Computed values

At the r2SCAN+rVV10 level, rhombohedral CdSbSe (R-3m) shows a unit cell volume (hexagonal axes, Z = 6) of 541.8 Å³.

According to DFT-r2SCAN, tetragonal Be2PI (I-42d) has a conventional cell volume of 317.1 Å³, a number of atoms in the cell of 16 and a volume per atom of 19.82 Å³.

At the rev-vdW-DF2 level, monoclinic HfSn2Se6 (C2/m) shows a unit cell volume of 468.6 Å³ and a number of formula units Z of 2.

At the DFT-PBE level, tetragonal MgHo2Fe2 (P4/mbm) shows a cell volume of 207.2 Å³ and a number of formula units Z of 2.

According to r2SCANh, Cu2MgSiS4 (Pmn21) has a unit cell volume (Z = 2) of 298.6 Å³ and a volume per atom of 18.66 Å³.

At the DFT-PBEsol level, La2In2Zn2TeSe5 (Pm) shows a volume of the unit cell of 355.5 Å³ and a number of formula units Z of 1.

According to DFT-PBEsol, tetragonal TiSiSe (P4/nmm) has a unit cell volume (6 atoms) of 94.50 Å³ and a volume per atom of 15.75 Å³.

At the DFT-r2SCAN level, tetragonal Hf4RuRh3 (I4/mmm) shows a cell volume of 274.1 Å³ and a number of formula units Z of 2.